Computed values

Formula, Symmetry, Method, Result
Ni1 Ru4 V3, I4/mmm, r²SCAN, V 3d PDOS at E_F (states/eV/V atom) 0.45; Ni 3d PDOS at E_F (states/eV/Ni atom) 1.89; Ru 4d PDOS at E_F (states/eV/Ru atom) 0.47
La3Ni7Pd2, R-3m, r²SCAN, La 5d PDOS at E_F (states/eV/La atom) 0.41; La 4f PDOS at E_F (states/eV/La atom) 0.038; Ni 3d PDOS at E_F (states/eV/Ni atom) 0.79; Pd 4d PDOS at E_F (states/eV/Pd atom) 0.19
Ba2MnZn2As2O2, I4/mmm, r²SCAN, Ba 5d PDOS at E_F (states/eV/Ba atom) 0.026; Mn 3d PDOS at E_F (states/eV/Mn atom) 0.10; Zn 3d PDOS at E_F (states/eV/Zn atom) 0.001; As 4s PDOS at E_F (states/eV/As atom) 0.001; As 4p PDOS at E_F (states/eV/As atom) 0.012; O 2p PDOS at E_F (states/eV/O atom) 0.050
V5 W11, P4/mmm, r²SCAN, V 3d PDOS at E_F (states/eV/V atom) 0.43; W 5d PDOS at E_F (states/eV/W atom) 0.27
Ir1 V9, C2/m, r²SCAN, V 3d PDOS at E_F (states/eV/V atom) 1.10; Ir 5d PDOS at E_F (states/eV/Ir atom) 0.21
LaMg2Ru, Cmcm, r²SCAN, La 5d PDOS at E_F (states/eV/La atom) 0.97; La 4f PDOS at E_F (states/eV/La atom) 0.12; Ru 4d PDOS at E_F (states/eV/Ru atom) 0.81
Ag1 Ca1 Mg1, Cmcm, r²SCAN, Ca 3d PDOS at E_F (states/eV/Ca atom) 0.55; Ag 4d PDOS at E_F (states/eV/Ag atom) 0.024
AgScTe3, P21/m, r2SCAN+rVV10, Ag 4d PDOS at E_F (states/eV/Ag atom) 0.011; Sc 3d PDOS at E_F (states/eV/Sc atom) 0.088; Te 5s PDOS at E_F (states/eV/Te atom) 0.005; Te 5p PDOS at E_F (states/eV/Te atom) 0.096
Ag2 Ca2 In1, C2/c, r²SCAN, Ca 3d PDOS at E_F (states/eV/Ca atom) 0.44; Ag 4d PDOS at E_F (states/eV/Ag atom) 0.055; In 5s PDOS at E_F (states/eV/In atom) 0.021; In 5p PDOS at E_F (states/eV/In atom) 1.06
Mg1 Rh2 Zr1, Fm-3m, r²SCAN, Zr 4d PDOS at E_F (states/eV/Zr atom) 0.35; Rh 4d PDOS at E_F (states/eV/Rh atom) 0.17
Ca1 Ge1 Zn1, P63/mmc, r²SCAN, Ca 3d PDOS at E_F (states/eV/Ca atom) 0.15; Zn 3d PDOS at E_F (states/eV/Zn atom) 0.002; Ge 4s PDOS at E_F (states/eV/Ge atom) 0.001; Ge 4p PDOS at E_F (states/eV/Ge atom) 0.043
Rh2 Ru1 Y3, P4/mmm, r²SCAN, Y 4d PDOS at E_F (states/eV/Y atom) 0.29; Ru 4d PDOS at E_F (states/eV/Ru atom) 0.29; Rh 4d PDOS at E_F (states/eV/Rh atom) 0.27
Au3 Ba1 Pt1, P63/mmc, r²SCAN, Ba 5d PDOS at E_F (states/eV/Ba atom) 0.25; Pt 5d PDOS at E_F (states/eV/Pt atom) 0.43; Au 5d PDOS at E_F (states/eV/Au atom) 0.083
Ca6Bi2NS, Fm-3m, r2SCAN+rVV10, Ca 3d PDOS at E_F (states/eV/Ca atom) 0.43; Bi 6s PDOS at E_F (states/eV/Bi atom) 0.061; Bi 6p PDOS at E_F (states/eV/Bi atom) 0.034; N 2p PDOS at E_F (states/eV/N atom) 0.008; S 3p PDOS at E_F (states/eV/S atom) 0.007
Ca2MgAg3Sn4, P-4m2, r²SCAN, Ca 3d PDOS at E_F (states/eV/Ca atom) 0.25; Ag 4d PDOS at E_F (states/eV/Ag atom) 0.062; Sn 5s PDOS at E_F (states/eV/Sn atom) 0.047; Sn 5p PDOS at E_F (states/eV/Sn atom) 0.50
MgNi4Al8, I4/mmm, r²SCAN, Ni 3d PDOS at E_F (states/eV/Ni atom) 0.34; Al 3p PDOS at E_F (states/eV/Al atom) 0.25
Fe1 V1 Zr1, Imma, r²SCAN, Zr 4d PDOS at E_F (states/eV/Zr atom) 0.63; V 3d PDOS at E_F (states/eV/V atom) 0.71; Fe 3d PDOS at E_F (states/eV/Fe atom) 0.46
Au3 Pd12 Pt1, P4/mmm, r²SCAN, Pd 4d PDOS at E_F (states/eV/Pd atom) 1.21; Pt 5d PDOS at E_F (states/eV/Pt atom) 1.36; Au 5d PDOS at E_F (states/eV/Au atom) 0.24
Ni1 Pt1, Pm, r²SCAN, Ni 3d PDOS at E_F (states/eV/Ni atom) 0.84; Pt 5d PDOS at E_F (states/eV/Pt atom) 0.52
ZrTaB4, P6/mmm, r²SCAN, Zr 4d PDOS at E_F (states/eV/Zr atom) 0.38; Ta 5d PDOS at E_F (states/eV/Ta atom) 0.51; B 2p PDOS at E_F (states/eV/B atom) 0.083
Ce2 Ir4 Si3 Ta1, P-4m2, r²SCAN, Ce 5d PDOS at E_F (states/eV/Ce atom) 0.70; Ce 4f PDOS at E_F (states/eV/Ce atom) 1.58; Ta 5d PDOS at E_F (states/eV/Ta atom) 1.44; Ir 5d PDOS at E_F (states/eV/Ir atom) 0.28; Si 3p PDOS at E_F (states/eV/Si atom) 0.25
Hf2 Mg1 Zn6, P6/mmm, r²SCAN, Hf 5d PDOS at E_F (states/eV/Hf atom) 0.92; Zn 3d PDOS at E_F (states/eV/Zn atom) 0.013
CaPdZnGe2, I-4m2, r²SCAN, Ca 3d PDOS at E_F (states/eV/Ca atom) 0.23; Pd 4d PDOS at E_F (states/eV/Pd atom) 0.26; Zn 3d PDOS at E_F (states/eV/Zn atom) 0.015; Ge 4s PDOS at E_F (states/eV/Ge atom) 0.036; Ge 4p PDOS at E_F (states/eV/Ge atom) 0.36
Sc3Nb2WC6, C2/m, r²SCAN, Sc 3d PDOS at E_F (states/eV/Sc atom) 0.14; Nb 4d PDOS at E_F (states/eV/Nb atom) 0.28; W 5d PDOS at E_F (states/eV/W atom) 0.37; C 2p PDOS at E_F (states/eV/C atom) 0.16
ScIrPdIn, F-43m, r²SCAN, Sc 3d PDOS at E_F (states/eV/Sc atom) 0.45; Ir 5d PDOS at E_F (states/eV/Ir atom) 0.50; Pd 4d PDOS at E_F (states/eV/Pd atom) 0.28; In 5s PDOS at E_F (states/eV/In atom) 0.050; In 5p PDOS at E_F (states/eV/In atom) 0.38
Ge2 Sc5 Te2, Cmce, r²SCAN, Sc 3d PDOS at E_F (states/eV/Sc atom) 1.04; Ge 4s PDOS at E_F (states/eV/Ge atom) 0.006; Ge 4p PDOS at E_F (states/eV/Ge atom) 0.084; Te 5s PDOS at E_F (states/eV/Te atom) 0.008; Te 5p PDOS at E_F (states/eV/Te atom) 0.044
Na3 O6 Pd1 Zn2, C2/m, r²SCAN, Zn 3d PDOS at E_F (states/eV/Zn atom) 0.41; Pd 4d PDOS at E_F (states/eV/Pd atom) 0.84; O 2p PDOS at E_F (states/eV/O atom) 0.90
Ca2Zn16Al, R3m, r²SCAN, Ca 3d PDOS at E_F (states/eV/Ca atom) 0.49; Zn 3d PDOS at E_F (states/eV/Zn atom) 0.006; Al 3p PDOS at E_F (states/eV/Al atom) 0.35
Eu1 Ge1 Ni1, P21/c, r²SCAN, Eu 5d PDOS at E_F (states/eV/Eu atom) 0.26; Eu 4f PDOS at E_F (states/eV/Eu atom) 0.78; Ni 3d PDOS at E_F (states/eV/Ni atom) 0.30; Ge 4s PDOS at E_F (states/eV/Ge atom) 0.020; Ge 4p PDOS at E_F (states/eV/Ge atom) 0.27
Au2 Cu6 Zn1, C2/m, r²SCAN, Cu 3d PDOS at E_F (states/eV/Cu atom) 0.088; Au 5d PDOS at E_F (states/eV/Au atom) 0.075; Zn 3d PDOS at E_F (states/eV/Zn atom) 0.005
Ag4 Au3 Ba2 In1, P-4m2, r²SCAN, Ba 5d PDOS at E_F (states/eV/Ba atom) 0.47; Ag 4d PDOS at E_F (states/eV/Ag atom) 0.049; Au 5d PDOS at E_F (states/eV/Au atom) 0.063; In 5s PDOS at E_F (states/eV/In atom) 0.082; In 5p PDOS at E_F (states/eV/In atom) 0.74
Au6 Ca5 Ga4, Cm, r²SCAN, Ca 3d PDOS at E_F (states/eV/Ca atom) 0.36; Au 5d PDOS at E_F (states/eV/Au atom) 0.078; Ga 4s PDOS at E_F (states/eV/Ga atom) 0.044; Ga 4p PDOS at E_F (states/eV/Ga atom) 0.78